| crystal | method | remark | result |
|---|---|---|---|
| Fd-3m ScNi2(100) on R-3m CdCl2(0001) | r²SCAN+rVV10 with HSE06 band edges | this method failed a lab check: a barrier's change between two metals on one substrate | electron Schottky barrier 0.235 eV; hole Schottky barrier 4.63 eV |
| In (001)/1L PdSe2 | r²SCAN+rVV10 with HSE06 band edges | the sheet didn't stay whole; this method failed a lab check: a barrier's change between two contacts, against spectra | electron Schottky barrier 0.635 eV; hole Schottky barrier 1.61 eV |
| Fm-3m Cu(100) on Cmc21 Ca3Ti2O7(100) | r²SCAN+rVV10 with HSE06 band edges | this method failed a lab check: a barrier's change between two metals on one substrate | electron Schottky barrier 0.690 eV; hole Schottky barrier 3.34 eV |
| amorphous Sc0.9Ta0.1O1.6 on 4H-SiC | r²SCAN with hybrid band edges | a learned potential made the glass; this method failed a lab check: barrier for electrons | conduction-band offset (insulator minus the semiconductor) 0.425 eV |